First-principles data

HSE gives AgCuZnSiSe$_{4}$ (I$\bar{4}$) (-1% biaxial strain in the (100) plane) a unit cell dimension c of 11.58 Å, a volumetric mass density of 5.296 g/cm³, a mean nearest-neighbour distance of 2.378 Å, a shortest Si–neighbor distance in the first coordination shell of 2.295 Å, a longest Si bond length in the first coordination shell of 2.296 Å and a strain perpendicular to the (100) plane of 1.218 %.

r²SCAN gives Mg$_{2}$ZnN$_{2}$ (I4/mmm) (+2% uniaxial strain along [100]) a unit cell dimension c of 12.13 Å, a volumetric mass density of 3.916 g/cm³, a mean nearest-neighbour distance of 1.954 Å, a shortest Zn–neighbor distance in the first coordination shell of 1.832 Å, a longest Zn bond length in the first coordination shell of 1.832 Å and a ⟨ε$_{⊥}$⟩ of -0.140 %.

r²SCAN gives Ba$_{2}$TiBiSe$_{6}$ (R$\bar{3}$) (remark: doubtful) a unit cell dimension c of 17.12 Å.

r²SCAN gives Al5P4As (I-4m2) (-2.4% uniaxial strain along [100]) a unit cell dimension c of 27.86 Å, a volumetric mass density of 2.681 g/cm³, a mean nearest-neighbour distance of 2.366 Å, a shortest As–neighbor distance in the first coordination shell of 2.416 Å, a longest As bond length in the first coordination shell of 2.429 Å and a ⟨ε$_{⊥}$⟩ of 0.583 %.

r²SCAN predicts that NiPdZn2As2 (P-4m2) (+1.5% uniaxial strain along [100]) has a unit cell dimension c of 5.973 Å, a volumetric mass density of 7.651 g/cm³, a mean nearest-neighbour distance of 2.451 Å, a shortest Ni–neighbor distance in the first coordination shell of 2.409 Å and a longest Ni bond length in the first coordination shell of 2.452 Å.

r²SCAN gives BeCu2SiS4 (I-42m) (+3% biaxial strain in the (100) plane) a unit cell dimension c of 10.91 Å, a volumetric mass density of 3.568 g/cm³, a mean nearest-neighbour distance of 2.201 Å, a shortest Si–neighbor distance in the first coordination shell of 2.169 Å, a longest Si bond length in the first coordination shell of 2.169 Å and a strain perpendicular to the (100) plane of -3.372 %.

r2SCAN+rVV10 predicts that tin(II) telluride (P3m1) (remark: doubtful: two programs disagree under rev-vdW-DF2) has a unit cell dimension c of 4.699 Å.

r²SCAN predicts that CsZnAs (P4/nmm) (remark: doubtful: two programs disagree under PBEsol) has a unit cell dimension c of 8.876 Å.